First-principles data

Experiment gives Ti2AlN (P63/mmc) a thermal conductivity of 60 W/(m K) (298 K, sample with high residual resistivity ratio). DFT (r2SCAN) gives Ti₂AlN MAX phase (300 K) (remark: metallic, and in good metals electrons carry most of the heat; the lattice part leaves out scattering by electrons, so may be too high) an electron thermal conductivity ke at 300 K (WF law) of 41 W/m-K, a κL of 39 W/m-K, a lattice thermal conductivity without isotope scattering of 42 W/m-K, a κ_lat (grain size 100 nm) of 24 W/m-K, a thermal diffusivity α (lattice only) of 16 mm²/s, a CV of 2.50 MJ/(m³ K) and a specific-heat-weighted anharmonic phonon linewidth in percent of frequency of 0.37.
DFT (r2SCAN) gives Ta₃SiC (Cmcm, orthorhombic) (remark: metallic, and in good metals electrons carry most of the heat) a PBEsol Wiedemann-Franz electronic thermal conductivity κel at 300 K of 21 W/m-K, a bulk/shear modulus ratio of 1.92, a longitudinal wave velocity of 5.63 km s⁻¹, a transverse speed of sound of 3.13 km s⁻¹, a Debye velocity of 3.48 km s⁻¹, a θ_Debye of 428 K and a minimum lattice thermal conductivity of 1.1 W/m-K.
DFT (r2SCAN) gives MnPt₅ (Cmmm, orthorhombic) (remark: metallic, and in good metals electrons carry most of the heat) a PBEsol Wiedemann-Franz electronic thermal conductivity κel at 300 K of 67 W/m-K, a bulk/shear modulus ratio of 2.82, a longitudinal wave velocity of 4.32 km s⁻¹, a transverse speed of sound of 2.12 km s⁻¹, a Debye velocity of 2.38 km s⁻¹, a θ_Debye of 287 K and a minimum lattice thermal conductivity of 0.78 W/m-K.
DFT (r2SCAN) gives HfZr3O (Pm-3m) (remark: metallic, and in good metals electrons carry most of the heat) an electron thermal conductivity ke at 300 K (WF law) of 32 W/m-K, a bulk/shear modulus ratio of 1.85, a longitudinal wave velocity of 5.28 km s⁻¹, a transverse speed of sound of 2.95 km s⁻¹, a Debye velocity of 3.29 km s⁻¹, a θ_Debye of 369 K and a minimum lattice thermal conductivity of 0.89 W/m-K.
DFT (r2SCAN) gives GaAl₅ (P-3m1, trigonal) (remark: metallic, and in good metals electrons carry most of the heat) an electron thermal conductivity ke at 300 K (WF law) of 200 W/m-K, a bulk/shear modulus ratio of 2.93, a longitudinal wave velocity of 5.98 km s⁻¹, a transverse speed of sound of 2.89 km s⁻¹, a Debye velocity of 3.25 km s⁻¹, a θ_Debye of 384 K and a minimum lattice thermal conductivity of 1.0 W/m-K.
DFT (r2SCAN) predicts that Mn₂Au₅ (C2/m, monoclinic) (remark: metallic, and in good metals electrons carry most of the heat) has a PBEsol Wiedemann-Franz electronic thermal conductivity κel at 300 K of 67 W/m-K, a bulk/shear modulus ratio of 3.54, a longitudinal wave velocity of 3.50 km s⁻¹, a transverse speed of sound of 1.59 km s⁻¹, a Debye velocity of 1.79 km s⁻¹, a θ_Debye of 208 K and a minimum lattice thermal conductivity of 0.56 W/m-K.
DFT (r2SCAN) gives Nd4MgIr (F-43m) (remark: metallic, and in good metals electrons carry most of the heat) an electron thermal conductivity ke at 300 K (WF law) of 3.8 W/m-K, a bulk/shear modulus ratio of 2.27, a longitudinal wave velocity of 3.37 km s⁻¹, a transverse speed of sound of 1.78 km s⁻¹, a Debye velocity of 1.99 km s⁻¹, a θ_Debye of 191 K and a minimum lattice thermal conductivity of 0.40 W/m-K.